Simulation summary

Cu$_{3}$Pd$_{5}$ (space group Fmmm) | r²SCAN | interband ε2 (0.5 eV): 105 | interband ε2 (0.75 eV): 52 | interband ε2 (1 eV): 39 | interband ε2 (1.25 eV): 30 | interband ε2 (1.5 eV): 25 | interband ε2 (2 eV): 17
Ba2BiSbO6 (space group C2/m), (20-1) surface, ending in half a plane of Bi over BaO2, from the bulk band edges | HSE | surface electron affinity: 1.0 eV
HfMn$_{2}$ (space group R$\bar{3}$m) | r²SCAN | unscreened plasma energy of free electrons: 3.47 eV | least unscreened plasma energy over polarisations: 3.26 eV | lowest plasmon: 8.93 eV | sunlight absorbed by an opaque piece: 43 % | daylight through a 10 nm film: 20 % | width of hyperbolic range: 0.00 eV
Ca$_{4}$N$_{8}$Ta$_{3}$Ti (space group R$\bar{3}$m) | r²SCAN | nearest neighbours (Ta–N): 2.15 Å | nearest neighbours (Ti–N): 2.17 Å | nearest neighbours (Ca–N): 2.42 Å
Lu$_{2}$O$_{7}$Si$_{2}$(110) slab (space group C2/m), terminated by 2 O over Lu, from the bulk band edges | r²SCAN | surface ionization energy: 7.4 eV
Cd$_{2}$HgMg$_{4}$Sb$_{16}$Zn (space group P1) | r2SCAN+rVV10 | lattice thermal conductivity along a at 300 K by the Boltzmann equation in r2SCAN: 0.31 W/(m K) | lattice thermal conductivity along b at 300 K by the Boltzmann equation in r2SCAN: 0.37 W/(m K) | lattice thermal conductivity along c at 300 K by the Boltzmann equation in r2SCAN: 0.56 W/(m K) | free path beyond which half of the heat is carried at 300 K by the Boltzmann equation in r2SCAN: 6.6 nm | mean lattice thermal conductivity with one isotope of each element at 300 K by the Boltzmann equation in r2SCAN: 0.41 W/(m K) | share of the heat-carrying phonons' scattering that is by four-phonon collisions at 300 K by the Boltzmann equation in r2SCAN: 29.1 %
MgS$_{3}$Sc$_{2}$ (space group Pnma) | r²SCAN | electrons per atom (filled shells, Sc 3d): 2.0 | electrons per atom (filled shells, S 3p): 5.0 | band centre from the Fermi level (filled shells, S 3p): -5.64 eV
In (101) on top of BaO-terminated BaZrO$_{3}$ (001) | r2SCAN+rVV10 with HSE06 band edges | electron barrier: 1.11 eV